| compound | space group | case | theory | remark | formation energy from the elements [eV atom⁻¹] | measured |
|---|---|---|---|---|---|---|
| Au2HgSiS3Se | Cm | - | HSE | - | -0.27 | - |
| BaNd2CuO5 | P4/mbm | - | BLYP | - | -2.67 | - |
| AgSnCl6 | C2/m | - | r2SCAN+rVV10 | - | -0.95 | - |
| Pt<sub>3</sub>PdY<sub>2</sub>Si<sub>4</sub> | #115 | - | r²SCAN | - | -1.14 | - |
| ZrHf<sub>2</sub>Se<sub>5</sub>Te | #156 | - | rev-vdW-DF2 | - | -1.26 | - |
| GaPdIrHf | #119 | - | r²SCAN | - | -0.81 | - |
| lakargiite (ZrCaO<sub>3</sub>) | - | - | HSE | - | -3.42 | formation enthalpy -1766.9 kJ/mol (298 K) |
| Na4SnS4 | P-421c | - | r²SCAN | - | -1.15 | - |
| Li2Tl2MgF6 | R-3m | - | r²SCAN | - | -2.83 | - |
| Ga<sub>2</sub>Co<sub>2</sub>Ge | #164 | - | r²SCAN | - | -0.15 | - |
| Nb<sub>2</sub>O<sub>5</sub> | #172 | - | r²SCAN | - | -2.78 | Nb2O5 (phase not stated): formation enthalpy -1940 kJ/mol, or -2.87 eV/atom (298 K) |
| Zn0.25Cd0.75Te | P63mc | random alloy | r2SCAN+rVV10 | - | -0.51 | - |
| dhcp Gd | - | - | r²SCAN | - | 0.03 | - |
| BiInNiPd | #99 | - | RPA@r2SCAN | - | -0.08 | - |
| Zn<sub>2</sub>Cu<sub>2</sub>LaCa<sub>2</sub>Si<sub>4</sub> | #71 | - | r²SCAN | - | -0.51 | - |
| Rh<sub>5</sub>LaAs<sub>2</sub> | #71 | - | r²SCAN | - | -0.71 | - |
| Co<sub>3</sub>Nb<sub>2</sub>Ge | #194 | - | WC | doubtful: it includes the strain energy of another functional's geometry | -0.34 | - |
| TiV3Si2C6 | P3m1 | - | GGA-PBEsol | - | 0.08 | - |
| LiPrGe2 | Pnma | - | r²SCAN | - | -0.76 | - |
| Zr<sub>4</sub>GeC<sub>2</sub>S | #187 | - | rMS-RPBEl | - | -1.14 | - |
| Mg<sub>2</sub>LaCa<sub>2</sub> | #63 | - | r²SCAN | - | -0.04 | - |
| Ca3Pd8Zn | R3m | - | r²SCAN | - | -0.57 | - |
| Zr<sub>4</sub>LiS<sub>7</sub> | #160 | - | r2SCAN+rVV10 | - | -1.78 | - |
| VFe<sub>2</sub>O<sub>5</sub> | #91 | - | r2SCAN+U | - | -1.93 | - |
| La2GeSi3 | Imm2 | - | r²SCAN | - | -0.71 | - |
| 3R-CuLaO<sub>2</sub> | - | - | r2SCAN0 | - | -2.59 | - |
| Po<sub>2</sub>Bi<sub>2</sub>S | - | nanosheet | PET-MAD-S 1.6+D3(BJ) (machine-learned potential) | - | -0.20 | - |
| InIr<sub>4</sub>La<sub>2</sub>As<sub>3</sub> | #115 | - | r²SCAN | - | -0.78 | - |
| LaPt2Zn2 | P4/mmm | - | GGA-PBEsol | - | -0.77 | - |
| SrBiO3 | P21/c | - | r2SCAN+rVV10 | - | -2.06 | - |
| Zn<sub>11</sub>AuCa | #12 | - | r²SCAN | - | -0.18 | - |
| AuAg<sub>4</sub>Sr | #216 | - | r²SCAN | - | -0.22 | - |